DFT results

Task: estimate the PBEsol+DMFT result for the (111) surface of Ti2Co6B (space group Fm-3m) (8.4 Å film).
Answer: electronic heat capacity coefficient 35.478 mJ/(mol K²)

Task: estimate the PBEsol+DMFT result for CoNiHg<sub>2</sub> (space group No. 123) (remark: not the ground state).
Answer: electronic heat capacity coefficient 47.40 mJ/(mol K²)